crystal	symmetry	method	result
CaLaAgSe3	P21/m	DFT-PBEsol	unit-cell volume (12 atoms) 312.0 Å³; volume per atom 26.00 Å³
Ca2HfZrO6	P4/mmm	SevenNet-0 (machine-learned potential)	unit-cell volume 141.3 Å³; number of formula units Z 1
Cu3NbTe4	P3m1	r2SCAN+rVV10	unit-cell volume (8 atoms) 194.9 Å³
Au2Ni3AgIn2	C222	SevenNet-l3i5 (machine-learned potential)	unit-cell volume (Z = 2) 259.1 Å³; volume per atom 16.19 Å³
CdB	R-3m	DFT-PBEsol	unit-cell volume (hexagonal axes, Z = 6) 159.9 Å³; volume per atom 13.32 Å³
Hf3TaC	Pm-3m	DFT-PBEsol	unit-cell volume (5 atoms) 88.58 Å³
La2NbO5	C2/m	DFT-r2SCAN	unit-cell volume 498.6 Å³; number of atoms in the cell 32
Ag2HgGeTe2S2	C2	r2SCAN+rVV10	unit-cell volume 423.0 Å³; number of atoms in the cell 16; volume per atom 26.44 Å³